Simulation summary

r2SCAN gives NdN (Fm-3m) a unit cell volume (8 atoms) of 137.1 Å³ and a volume per atom of 17.14 Å³.
r2SCAN gives F5 K1 Ni1 (P2₁) a unit cell volume (14 atoms) of 184.5 Å³.
r2SCAN predicts that Mn2 N1 P1 Y1 (Cmcm) has a unit cell volume (Z = 4) of 278.4 Å³ and a volume per atom of 13.92 Å³.
PET-OMat-S (machine-learned potential) predicts that Al2 Co2 Cu1 Ni1 (P4̄m2) has a unit cell volume of 172.2 Å³, a number of atoms in the cell of 12 and a volume per atom of 14.35 Å³.
rSCAN gives Zn2Ga (P-3m1) a unit cell volume of 46.18 Å³, a number of atoms in the cell of 3 and a volume per atom of 15.39 Å³.
r2SCAN predicts that C4 Mo2 Si1 Zr1 (P3m1) has a unit cell volume of 103.4 Å³ and a number of atoms in the cell of 8.
optB88-vdW predicts that SrNi2As2 (I4/mmm) has a unit cell volume (10 atoms) of 184.7 Å³.
PET-OMat-S (machine-learned potential) predicts that Cr3 N4 Zr1 (Cmmm) (remark: not the ground state) has a unit cell volume of 157.0 Å³, a number of formula units Z of 2 and a volume per atom of 9.811 Å³.